tetragonal KO$_2$ (I4/mmm)
functional: SCAN
formation enthalpy: -0.95 eV atom⁻¹
experimental value: formation enthalpy = -283 kJ/mol (298 K)

La1 Pd3 Sb2 (C2/m)
functional: r2SCAN
DOS at E$_F$ with SOC: 0.39 per eV per atom

Ba1 Pd5 Sn3 (Cmcm)
functional: r2SCAN
hyperbolic window width: 0.00 eV
average interband ε₂ between 800 and 2500 nm: 43

O1 Zn1 (F-43m), oxygen-site carbon ($\mathrm{C_{O}}$)
functional: r2SCAN with HSE06 band edges
(+1/0) charge transition level above the VBM: 1.29 eV
(0/-1) charge transition level above the VBM: 2.28 eV
(0/-1) charge transition level below the CBM: 0.12 eV

WMo2Se4S2 (P3m1), electrons
functional: HSE06 with spin–orbit coupling
S at carrier concentration 1e+18 cm⁻³ and T = 900 K: -554 μV/K
S at carrier concentration 1e+19 cm⁻³ and T = 900 K: -361 μV/K
S at carrier concentration 1e+20 cm⁻³ and T = 900 K: -172 μV/K
S at carrier concentration 1e+21 cm⁻³ and T = 900 K: -89 μV/K

GaTe (R-3m), sheet, 1 layer
functional: r2SCAN+D3(BJ)
cleavage energy: 0.25 J/m2

C15 NbCr$_2$
functional: vdW-DF2
magnetization M: 0.00 μ_B/atom

Ni6 Sc2 Si1 (P-3m1)
functional: r2SCAN
Ni quadrupolar coupling constant C$_Q$ (absolute value): 11.6 MHz
highest ν$_{NQR}$(Ni): 5.84 MHz
silicon electric field gradient (V$_{zz}$): -2.79 ×10²¹ V/m²
silicon electric field gradient (EFG) asymmetry parameter: 0.00

Co2 I1 O6 (P2/m)
functional: HSE06
theoretical bandgap: 1.79 eV

Cl8 K1 Pu2 Sn1 (P2/m)
functional: r2SCAN+U
transport spin polarisation: 100 %

RbTi2(PO4)3 (R-3c)
functional: HSEsol
formation enthalpy: -2.78 eV atom⁻¹

Cd2 Ge1 S4 (I-4), bands: hse06, direction: fastest, kelvin: 300, field: 20, length: 50
functional: ensemble Monte Carlo (on r2SCAN's valleys corrected by HSE06)
maximum electron drift velocity: 1.49 10⁷ cm/s
electric field to reach 90% of the maximum electron drift velocity: 61 kV/cm
electric field at peak electron drift velocity: 83 kV/cm
electron velocity roll-off from the peak field E$_p$ to 2E_p: 26 %
electron drift velocity v$_d$ at E = 20 kV/cm: 0.523 10⁷ cm/s
mean electron energy ⟨E⟩ (F = 20 kV/cm): 0.047 eV

C2 Hf1 Ta1 (P4/mmm)
functional: r2SCAN
remark: doubtful: it includes the strain energy of another functional's geometry
formation enthalpy: -0.97 eV atom⁻¹

C$_6$H$_7$N$_3$ (P2$_1$/c)
functional: HSE06
theoretical direct band gap: 4.23 eV
theoretical SOC-corrected band gap: 4.22 eV

Ir1 Ni3 (Pnma)
functional: r2SCAN
mean atomic volume: 11.7 Å3/atom

α-Hf$_2$O(PO$_4$)$_2$
functional: r2SCAN
effective electron mass at 2° to the a* axis: 1.1 m0
electron m* (∥ b): 1.3 m0
effective mass of electrons at an angle of 2° to the crystallographic c axis: 16 m0

Bi12SnO20 (I23), holes
functional: r2SCAN with spin–orbit coupling
max. power factor/τ (T = 300 K): 11 ×10¹⁰ W/(m K² s)
max. power factor/τ (T = 600 K): 23 ×10¹⁰ W/(m K² s)
max. power factor/τ (T = 900 K): 28 ×10¹⁰ W/(m K² s)

K1 O8 (P1)
functional: r2SCAN
energy above the convex hull: 14 meV per atom
crystal binding energy relative to isolated atoms: 2.94 eV atom⁻¹
ρ: 1.87 g/cm3

Ba2 Hf1 O6 Zr1 (P4/mmm)
functional: B1WC
theoretical E$_g$ (direct): 4.910 eV

Au4 In3 Sb3(11-20) surface (P3m1), 9.1-Å-thick slab
functional: PBEsol
average nearest-neighbour interatomic distance: 2.749 Å
geometric slab thickness excluding atomic radii: 7.462 Å
closest atom–atom distance: 2.692 Å

Cs1 K2 O2 Rh1 (I4/mmm)
functional: PBEsol
magnetization M: 0.33 μ_B/atom

wurtzite AlN (P63mc), O on N's site next to Zn on Al's site
functional: r2SCAN
pair binding energy (> 0 is attractive) for $\mathrm{O_{N}}^{+1}$ + $\mathrm{Zn_{Al}}^{0}$ ⇌ ($\mathrm{O_{N}}$–$\mathrm{Zn_{Al}}$)$^{+1}$: 0.46 eV
pair binding energy (> 0 is attractive) for $\mathrm{O_{N}}^{+1}$ + $\mathrm{Zn_{Al}}^{-1}$ ⇌ ($\mathrm{O_{N}}$–$\mathrm{Zn_{Al}}$)$^{0}$: 1.09 eV

Cu3 La1 Pt2 (Cmmm)
functional: r2SCAN
Fermi-level DOS projected onto La 5d orbitals (per eV per La atom): 0.54
Fermi-level DOS projected onto La 4f orbitals (per eV per La atom): 0.056
Fermi-level DOS projected onto Pt 5d orbitals (per eV per Pt atom): 0.17
Fermi-level DOS projected onto Cu 3d orbitals (per eV per Cu atom): 0.081

Co1 Ga1 Ge2 (Cmcm)
functional: r2SCAN
stiffness coefficient c$_{44}$: 70.0 GPa
stiffness coefficient c$_{55}$: 62.8 GPa
stiffness coefficient c$_{66}$: 35.7 GPa